At the PET-MAD-S 1.6+D3(BJ) (machine-learned potential) level, CaSbS2F in P4/nmm shows a volume of the unit cell of 202.8 Å³, a number of atoms in the cell of 10 and a volume per atom of 20.28 Å³. At the GGA-PBEsol level, BeCd2S3 in P3m1 shows a volume of the unit cell (6 atoms) of 126.4 Å³. At the GGA-PBEsol level, Ge2NbSc2Zr in P-4m2 shows a volume of the unit cell (Z = 1) of 116.0 Å³. According to r2SCAN+rVV10, HgPr4Se3 in I4/mmm has a volume of the unit cell (16 atoms) of 449.0 Å³. At the GGA-PBE level, MnO4V in P21/c shows a volume of the unit cell (12 atoms) of 119.0 Å³. According to GGA-PBEsol, PtGeTe in Pca21 has a volume of the unit cell (Z = 4) of 245.3 Å³ and a volume per atom of 20.44 Å³. At the r²SCAN level, Pb5SnS6 in C2/m shows a volume of the unit cell of 631.7 Å³ and a number of atoms in the cell of 24. At the GGA-PBEsol level, C2PbSn5 in Pmm2 shows a volume of the unit cell (8 atoms) of 202.4 Å³.